crystal & space group & case & theory & remark & result \\
\hline
BCl3 & P63/m & - & r2SCAN+rVV10 & - & energy of formation -1.17 eV/atom \\
Sr2NiHfO6 & Fm-3m & - & r2SCAN+U & - & energy above hull 64 meV/atom; density 7.06 g/cm³; formation energy with spin-orbit coupling -2.742 eV/atom \\
SrAl3B & P-1 & - & DFT-r2SCAN & - & net moment 0.00 μB/atom \\
Zr5Sn3N & P63/mcm & - & DFT-r2SCAN & - & mean Bader basin volume (Zr) 15.8 Å³; mean Bader basin volume (Sn) 28.9 Å³; mean Bader basin volume (N) 12.9 Å³ \\
Ni6SbTe2 & I4mm & - & DFT-r2SCAN & - & unscreened plasma energy of free electrons 3.75 eV; least unscreened plasma energy over polarisations 1.70 eV; lowest plasmon 17.07 eV; plasmonic quality −ε1/ε2 at 633 nm 0.48; sunlight absorbed by an opaque piece 40 %; daylight through a 10 nm film 38 % \\
Th3P4-type La3Te4 & - & - & DFT-HSE06 & - & theoretical band gap 0.00 eV \\
Mn2PdO6 & P-31m & at 300 K & r2SCAN+U+rVV10 & - & frequency below which heat is carried in 100 nm grains (50%) 150 cm-1; frequency below which heat is carried in 100 nm grains (90%) 314 cm-1 \\
Co7Sn8 & P2/m & - & DFT-r2SCAN & - & elastic constant (C11) 201 GPa; elastic constant (C12) 85.0 GPa; elastic constant (C13) 64.1 GPa; elastic constant (C22) 200 GPa; elastic constant (C23) 80.6 GPa; elastic constant (C33) 175 GPa \\
MgSnO3 & R3c & - & DFT-r2SCAN & - & strongest Raman line 459 cm-1; strongest Raman line percent of area 27; strongest Raman line efficiency 44 ×10⁻⁹ per cm per sr; total Raman efficiency 160 ×10⁻⁹ per cm per sr; mean electronic permittivity 3.74 \\
Fe6CoSi & P4/mmm & - & r2SCAN with spin–orbit coupling & - & orbital moments (spins along c, Co) 0.069 μB; orbital moments (spins along a, Co) 0.067 μB \\
MgPd9Bi2 & P4/mmm & - & DFT-r2SCAN & - & nearest neighbours (Mg–Pd) 2.79 Å; nearest neighbours (Pd–Pd) 2.79 Å; nearest neighbours (Pd–Bi) 2.83 Å \\
Ba2InAsS5 & Cmc21 & - & r2SCAN with spin–orbit coupling & - & undoped Seebeck coefficient with scattering by density of states (900 K) -380 μV/K \\
ScFeCoSi2 & I-4m2 & - & DFT-r2SCAN & - & nearest neighbours (Co–Si) 2.22 Å; nearest neighbours (Fe–Si) 2.22 Å; nearest neighbours (Sc–Si) 2.95 Å \\
Cu3In2Bi & Amm2 & at 10 GPa & PET-MAD-S 1.6 (machine-learned potential) & - & volume 17.1 Å³/atom \\
Ba4Mn2O7 & Cmce & at 300 K & r2SCAN+U & - & lattice thermal conductivity 4.9 W/(m K); isotopically pure lattice thermal conductivity 4.9 W/(m K); lattice thermal conductivity in 100 nm grains 3.1 W/(m K); lattice thermal diffusivity 2.3 mm²/s; isochoric heat capacity 2.17 MJ/(m³ K); heat capacity weighted anharmonic linewidth percent of frequency 2.1 \\
BaAsF5 & P-1 & at 300 K & DFT-r2SCAN & - & frequency below which heat is carried in 100 nm grains (50%) 46 cm-1; frequency below which heat is carried in 100 nm grains (90%) 260 cm-1 \\
NiRh2PtAl4 & R-3m & - & DFT-r2SCAN & - & field gradient Vzz (Ni) -0.44 ×10²¹ V/m²; field gradient's asymmetry (Ni) 0.00; quadrupole coupling size (Ni) 1.74 MHz; highest NQR line (Ni) 0.871 MHz; field gradient Vzz (Rh) -0.28 ×10²¹ V/m²; field gradient's asymmetry (Rh) 0.00 \\
Gd3CCl3 & I4132 & - & DFT-r2SCAN & metallic, and in good metals electrons carry most of the heat & bulk over shear modulus 1.52; longitudinal sound speed 3.98 km/s; transverse sound speed 2.36 km/s; mean sound speed 2.61 km/s; Debye temperature 276 K; minimum lattice thermal conductivity 0.61 W/(m K) \\
Sr2Au3Bi & Fmmm & (102) surface & DFT-r2SCAN & - & surface energy 0.54 J/m2 \\
BaPd2Zn & R-3m & - & DFT-r2SCAN & - & mean Bader basin volume (Ba) 28.4 Å³; mean Bader basin volume (Pd) 23.8 Å³; mean Bader basin volume (Zn) 17.6 Å³ \\
Sc3Au2Al7 & R-3m & - & DFT-r2SCAN & - & nearest neighbours (Al–Al) 2.62 Å; nearest neighbours (Au–Al) 2.64 Å; nearest neighbours (Sc–Al) 3.08 Å; nearest neighbours (Sc–Au) 3.10 Å \\
NaCdIrH6 & F-43m & on the lattice of NaMgIrH6 & DFT-PBEsol & - & lowest optical phonon at the zone centre (negative if imaginary) 87.18 cm⁻¹; mean electronic relative permittivity 5.247; long-wavelength refractive index (mean over directions) 2.291; birefringence (extraordinary less ordinary index) 0.000 \\
Nb3Ru & P4/mmm & - & DFT-r2SCAN & - & density 9.39 g/cm³; energy above competing phases 32 meV/atom; cohesive energy 6.61 eV/atom; states at Fermi level 0.64 per eV per atom \\
PdSe2O5 & C2/c & fluorine-for-oxygen substitution (FO), site 8f at 0.13 0.23 0.13, in equilibrium with the phases into which the crystal would decompose & r2SCAN+rVV10 with HSE06 band edges & - & formation energy with Fermi level in mid gap 1.20 eV \\